CuAg4 [C2/m] was studied in r2SCAN, where its optical dielectric constant (real part, 633 nm) equals -16 and its imaginary part of the dielectric constant at a wavelength of 633 nm equals 2.0.

Within r2SCAN, Rh2GeBi [Pmc21] is found to have an optical dielectric constant (real part, 633 nm) of 4.1 and an imaginary part of the dielectric constant at a wavelength of 633 nm of 25.

Within r2SCAN, EuRu2Ge2 [I4/mmm] is found to have an optical dielectric constant (real part, 633 nm) of 4.6 and an imaginary part of the dielectric constant at a wavelength of 633 nm of 15.

ordered NbW1.5Mo0.5 [Imma] was studied in r2SCAN, where its optical dielectric constant (real part, 633 nm) equals -4.4 and its imaginary part of the dielectric constant at a wavelength of 633 nm equals 24.

Within r2SCAN, Heusler ScPd2Al is found to have an optical dielectric constant (real part, 633 nm) of -5.6 and an imaginary part of the dielectric constant at a wavelength of 633 nm of 5.6.

Ir4Ga8B [I41/acd] was studied in r2SCAN, where its optical dielectric constant (real part, 633 nm) equals 20 and its imaginary part of the dielectric constant at a wavelength of 633 nm equals 16.

Within r2SCAN, BaPdAuGa2 [P4/nmm] is found to have an optical dielectric constant (real part, 633 nm) of -13 and an imaginary part of the dielectric constant at a wavelength of 633 nm of 16.

Within r2SCAN, Y2TiMnSi2 [P-4m2] is found to have an optical dielectric constant (real part, 633 nm) of 5.7 and an imaginary part of the dielectric constant at a wavelength of 633 nm of 16.